DFT results

compound	theory	remark	static dielectric constant
a-In–Te–Se (18 at.% In, 70 at.% Te and 12 at.% Se)	r²SCAN+rVV10	a learned potential made the glass	34.5
amorphous Sn15Ge12Se73	r2SCAN meta-GGA	a learned potential made the glass	11.939
a-Al-Si-La-O-N (cation ratio Al:Si:La = 61:21:18, N/(N+O) = 0.4)	r2SCAN meta-GGA	a learned potential made the glass	11.973
amorphous Hf51Al24Sr16Ti9 oxide	r2SCAN meta-GGA	a learned potential made the glass	15.554
a-YAlHfTaOx (Y:Al:Hf:Ta = 40:30:17:13)	r2SCAN meta-GGA	a learned potential made the glass	18.411
a-Ge–As–Se–S (28 at.% Ge, 25 at.% As, 26 at.% Se and 21 at.% S)	r2SCAN meta-GGA	a learned potential made the glass	12.867
a-B0.548C0.315N0.137:H (27 at.% H, ρ = 1.783 g/cm³)	r2SCAN meta-GGA	a learned potential made the glass	7.143
a-SiSrOx (Si:Sr = 64:36)	r2SCAN meta-GGA	a learned potential made the glass	7.542
a-Ge–Te–Se (37 at.% Ge, 8 at.% Te and 55 at.% Se)	r2SCAN meta-GGA	a learned potential made the glass	12.554
a-HfNbBiOx (Hf:Nb:Bi = 69:25:6)	r2SCAN meta-GGA	a learned potential made the glass	18.911
amorphous Ge21Sb18Te61	r2SCAN meta-GGA	a learned potential made the glass	43.398
a-Ge–As–Se (13 at.% Ge, 13 at.% As and 74 at.% Se)	r2SCAN meta-GGA	a learned potential made the glass	9.552
amorphous Zr86Sc8Hf6 oxynitride with 13% N	r2SCAN meta-GGA	a learned potential made the glass	25.136
a-GeTiZrTaOx (Ge:Ti:Zr:Ta = 68:15:12:5)	r2SCAN meta-GGA	a learned potential made the glass	8.328
a-ZnGaSnInOx (Zn:Ga:Sn:In = 57:22:12:9)	r2SCAN meta-GGA	a learned potential made the glass	13.705
amorphous silicon phosphorus oxide (P/(Si+P) = 0.1)	r2SCAN meta-GGA	a learned potential made the glass	4.094
amorphous tantalum yttrium aluminum oxide (Y/(Ta+Y+Al) = 0.14, Al/(Ta+Y+Al) = 0.06)	r2SCAN meta-GGA	a learned potential made the glass	18.2